DFT results

compound  symmetry  case  functional  result
BaTi₂O₅  C2  for T = 300 K  r²SCAN  single-grain lattice thermal conductivity κ_l (a axis, 100 nm grain) 2.0 W m-1 K-1; intragrain lattice thermal conductivity along b for a grain size of 100 nm 2.6 W m-1 K-1; κ_L ∥ c (within one 100 nm grain) 1.9 W m-1 K-1
Mn2NbO3(PO4)  Cm  at 300 K  r2SCAN+U  single-grain lattice thermal conductivity κ_l (a axis, 100 nm grain) 2.3 W m-1 K-1; intragrain lattice thermal conductivity along b for a grain size of 100 nm 1.8 W m-1 K-1; κ_L ∥ c (within one 100 nm grain) 2.1 W m-1 K-1
Na3Sr3GaP4  P63mc  at 600 K  r2SCAN+rVV10  single-grain lattice thermal conductivity κ_l (a axis, 100 nm grain) 0.73 W m-1 K-1; intragrain lattice thermal conductivity along b for a grain size of 100 nm 0.73 W m-1 K-1; κ_L ∥ c (within one 100 nm grain) 0.79 W m-1 K-1
ZnMn₃O₇  R3̄  for T = 600 K  r2SCAN+U  single-grain lattice thermal conductivity κ_l (a axis, 100 nm grain) 9.3 W m-1 K-1; intragrain lattice thermal conductivity along b for a grain size of 100 nm 9.3 W m-1 K-1; κ_L ∥ c (within one 100 nm grain) 2.4 W m-1 K-1
BiZrO₄  P1̄  for T = 600 K  r²SCAN  single-grain lattice thermal conductivity κ_l (a axis, 100 nm grain) 1.6 W m-1 K-1; intragrain lattice thermal conductivity along b for a grain size of 100 nm 1.4 W m-1 K-1; κ_L ∥ c (within one 100 nm grain) 1.4 W m-1 K-1
LiLa(CO₃)₂  C2/c  for T = 300 K  r²SCAN  intragrain lattice thermal conductivity along b for a grain size of 100 nm 1.6 W m-1 K-1
Cs₂Pd₃S₄  Fmmm  for T = 600 K  r2SCAN+rVV10  single-grain lattice thermal conductivity κ_l (a axis, 100 nm grain) 1.9 W m-1 K-1; intragrain lattice thermal conductivity along b for a grain size of 100 nm 1.8 W m-1 K-1; κ_L ∥ c (within one 100 nm grain) 0.29 W m-1 K-1
marcasite-type FeSe₂  Pnnm  for T = 300 K  r²SCAN  single-grain lattice thermal conductivity κ_l (a axis, 100 nm grain) 18 W m-1 K-1; intragrain lattice thermal conductivity along b for a grain size of 100 nm 16 W m-1 K-1; κ_L ∥ c (within one 100 nm grain) 18 W m-1 K-1
CaSnI₄  C2/m  for T = 300 K  r2SCAN+rVV10  single-grain lattice thermal conductivity κ_l (a axis, 100 nm grain) 0.45 W m-1 K-1; intragrain lattice thermal conductivity along b for a grain size of 100 nm 1.3 W m-1 K-1; κ_L ∥ c (within one 100 nm grain) 0.93 W m-1 K-1
Sr₃Ga₃N₅  P1̄  for T = 600 K  r²SCAN  single-grain lattice thermal conductivity κ_l (a axis, 100 nm grain) 1.6 W m-1 K-1; intragrain lattice thermal conductivity along b for a grain size of 100 nm 1.5 W m-1 K-1; κ_L ∥ c (within one 100 nm grain) 1.7 W m-1 K-1
CaScO(BO₃)  Pnma  for T = 300 K  r²SCAN  single-grain lattice thermal conductivity κ_l (a axis, 100 nm grain) 2.2 W m-1 K-1; intragrain lattice thermal conductivity along b for a grain size of 100 nm 3.5 W m-1 K-1; κ_L ∥ c (within one 100 nm grain) 2.2 W m-1 K-1
open-framework Si (Si24)  Cmcm  for T = 600 K  r²SCAN  single-grain lattice thermal conductivity κ_l (a axis, 100 nm grain) 20 W m-1 K-1; intragrain lattice thermal conductivity along b for a grain size of 100 nm 8.3 W m-1 K-1; κ_L ∥ c (within one 100 nm grain) 11 W m-1 K-1